Computed values

Within r2SCAN+rVV10, orthorhombic BaHfF₆ (barium hexafluorohafnate) (Pmma) is found to have a net moment of 0.00 μB per formula unit.
Within r2SCAN+rVV10, orthorhombic Ca₂BrCl₃ (I2₁2₁2₁) is found to have a net moment of 0.00 μB/formula unit.
monoclinic Na₃Mn₂Cl₈ (C2/c) was studied in DFT-HSE06, where its total magnetic moment equals 0.00 μB per formula unit.
Rb2KSiS3Cl (Cm) was studied in DFT (LDA), where its magnetic moment per formula unit equals 0.00 μB.
Within rev-vdW-DF2, triclinic MnAsSeS₃ (P-1) (remark: another spin order may be lower) is found to have a total spin moment of 2.10 μB/formula unit.
monoclinic Y₄Ga₂O (P2₁/m) was studied in DFT-r2SCAN (remark: the magnetic order is undecided), where its magnetic moment per formula unit equals 0.36 μB.
monoclinic Fe₂Co₂Al₇ (C2/m) was studied in DFT-r2SCAN, where its total spin moment per formula unit equals 4.98 μB.
Within DFT-r2SCAN, tetragonal Hf₂TcAl (P4/mmm) is found to have a total magnetic moment of 0.00 μB per formula unit.